Calculated properties

1. orthorhombic cyclopentadienylcesium (No. 62), holes: HSE06 + SOC (remark: The holes are so heavy that they may hop rather than move in bands, which the calculation assumes) highest power factor over relaxation time (300 K) 18 ×10¹⁰ W/(m K² s), highest power factor over relaxation time (600 K) 21 ×10¹⁰ W/(m K² s), highest power factor over relaxation time (900 K) 21 ×10¹⁰ W/(m K² s)
2. SrLaMnTiO6 (Pc): r2SCAN+U energy above hull 29 meV/atom, density 5.86 g/cm³
3. trigonal TlPbRhF6 (No. 163): DFT-r2SCAN energy above hull 59 meV/atom, cohesive energy 3.81 eV/atom, density 6.12 g/cm³, formation energy with spin-orbit coupling -2.010 eV/atom
4. chromium(110)/ferroelectric orthorhombic hafnium oxide (110) stack: r2SCAN+rVV10 (remark: this method failed a lab check: work of separation) work of separation 2.40 J/m²
5. orthorhombic KNiUTe3 (No. 63): r2SCAN+rVV10 computed band gap with spin-orbit coupling 0.00 eV
6. monoclinic Mg2ZrS3O (No. 8): r2SCAN+D3(BJ) (remark: without LO-TO splitting) highest zone-center phonon 548 cm-1
7. tetragonal ordered Mg0.5Zn0.5S (No. 122): DFT-HSE06 volume 21.3 Å³/atom
8. rhombohedral Sc16O15(10-14) surface (No. 166): DFT-r2SCAN adsorption energy of whole NH3 in r2SCAN -1.16 eV
9. Co5Ni (P-62m): DFT-r2SCAN bulk modulus 229 GPa
10. monoclinic CaMo5O8 (No. 14): DFT-r2SCAN density 6.70 g/cm³, cohesive energy 5.92 eV/atom
11. zinc(II) selenide, Ru diffusing interstitially, zinc-blende, +2 charge state: DFT-HSE06 (remark: The program warned of excitonic_instability at the lowest form or on the highest hop, so an electronic state may not be the lowest; At the highest saddle the closed shell isn't the lowest electronic state; If the spin changes on the way, to 2 unpaired electrons, the barrier in r2SCAN in the smaller cell could be as low as 1.50 eV; If the spin changes on the way, to 4 unpaired electrons, the barrier in r2SCAN could be as low as 1.34 eV; this method missed its lab check) migration barrier (in all three dimensions) 2.46 eV
12. monoclinic Cd2(SO4)(OH)2 (No. 15), Cd interstitial (Cd_i), in the growth that favours it most: r2SCAN with HSE06 band edges (remark: further charges may be stable) formation energy with Fermi level at valence band top (charge +2) -3.62 eV, formation energy with Fermi level at valence band top (charge +1) 0.06 eV, formation energy with Fermi level at valence band top (charge 0) 3.38 eV
13. CaHfS3 (Pnma), Nb on Hf's site, in the growth that favours it most: r2SCAN with HSE06 band edges (remark: further charges may be stable) formation energy with Fermi level in mid gap 0.74 eV
14. Si (Cmcm): r2SCAN+rVV10 energy relative to the Pm-3m structure -0.59 meV/atom
15. HfZr2In (P4/mmm): DFT-r2SCAN states at Fermi level with spin-orbit coupling 0.77 per eV per atom
16. monoclinic Ba2ErPuO6 (No. 12): DFT-r2SCAN (remark: 4f levels left out) computed band gap 1.36 eV
17. orthorhombic K2Zn4Mn2Si4O15 (No. 44): r2SCAN+U electron mass (along a) 0.42 m_e, electron mass (along c) 0.43 m_e, electron mass (along b) 0.52 m_e
18. orthorhombic CsTl2MgF5 (No. 71): DFT-r2SCAN volume 18.9 Å³/atom
19. BaMnO2I (Cmcm): r2SCAN+U+rVV10 energy above hull 1 meV/atom, density 4.93 g/cm³, formation energy with spin-orbit coupling -2.310 eV/atom
20. silicon disulfide (100)/SrCaSi(001) heterojunction: r2SCAN+rVV10 with HSE06 band edges valence offset (film less substrate) -3.01 eV, conduction offset (film less substrate) 0.02 eV
21. monoclinic CsRbAg2HfSe4 (No. 3): r2SCAN+rVV10 mean Bader charge (Cs) 0.79 e, mean Bader charge (Rb) 0.83 e, mean Bader charge (Ag) 0.19 e, mean Bader charge (Hf) 1.90 e, mean Bader charge (Se) -0.98 e
22. monoclinic MgY4Se7 (No. 8), +3% uniaxial strain along [010], other dimensions held: DFT-r2SCAN (remark: doubtful: this method may have relaxed the cell to another structure than the given one) lowest optical phonon at the zone centre (negative if imaginary) 35.79 cm⁻¹, mean electronic relative permittivity 7.079
23. rhombohedral Ba2CdTeO6 (No. 148): DFT-r2SCAN energy above hull 0.0 meV/atom, cohesive energy 4.62 eV/atom, density 6.91 g/cm³, formation energy with spin-orbit coupling -2.163 eV/atom
24. orthorhombic Ba2CaZn3 (No. 65): DFT-r2SCAN computed band gap 0.00 eV